{"compound": "Ruddlesden–Popper Sr3Ti2O7", "method": "DFT-r2SCAN", "static dielectric constant κ": 131.0, "measured": "static permittivity = 58 (ceramic, microwave frequency)"}
{"compound": "BaYCuSe3", "space_group": "#63", "method": "r2SCAN and r2SCAN+rVV10", "static dielectric constant κ": 14.2}
{"compound": "CsMnF4", "space_group": "#85", "method": "r2SCAN+U and HSE06", "static dielectric constant κ": 7.1}
{"compound": "La3Cu3Bi4", "space_group": "#220", "method": "r2SCAN and r2SCAN+rVV10", "static dielectric constant κ": 30.5}
{"compound": "RbTbZnTe3", "space_group": "#63", "method": "r2SCAN and r2SCAN+rVV10", "static dielectric constant κ": 12.0}
{"compound": "Fe6OF11", "space_group": "#8", "method": "r2SCAN+U and HSE06", "static dielectric constant κ": 7.5}
{"compound": "Sr2DyTaO6", "space_group": "#14", "method": "r2SCAN+rVV10", "static dielectric constant κ": 25.7, "measured": "SrDy0.5Ta0.5O3 (alloy): static permittivity = 28 (ceramic, microwave frequency)"}
{"compound": "monoclinic HfO2", "space_group": "#14", "method": "DFT-r2SCAN", "static dielectric constant κ": 17.7, "measured": "static permittivity = 17 (monoclinic)"}
{"compound": "Ti3Si4C7", "space_group": "#160", "system": "+1% biaxial strain in the (10-10) plane", "method": "DFT-r2SCAN", "static dielectric constant κ": 17.3}
{"compound": "Ba4Tl3InBi4", "space_group": "#8", "system": "on the lattice of Ba4Tl3InSb4", "method": "DFT-PBEsol", "remark": "doubtful", "static dielectric constant κ": 20.2}
{"compound": "Cu2O(SeO3)", "space_group": "#14", "method": "r2SCAN and HSE06", "static dielectric constant κ": 6.7}
{"compound": "Ba4SeS5", "space_group": "Cm", "method": "DFT-r2SCAN", "static dielectric constant κ": 17.8}
{"compound": "LiNbO3", "space_group": "Pna21", "method": "DFT-HSE06", "static dielectric constant κ": 47.5, "measured": "LiNbO3 (R3c): static permittivity = 28 (single crystal, along polar axis)"}
{"compound": "K2MgH3F", "space_group": "#71", "method": "r2SCAN+D3(BJ)", "static dielectric constant κ": 6.6}
{"compound": "Sr2K2AsPO8", "space_group": "#38", "method": "DFT-PBEsol", "static dielectric constant κ": 12.0}
{"compound": "In2Ti2O7", "space_group": "#12", "method": "DFT-r2SCAN", "static dielectric constant κ": 13.3}